First-principles data

cubic SrTiO3 (Pm-3m); SevenNet-l3i5 (machine-learned potential); cell volume (5 atoms) 61.34 Å³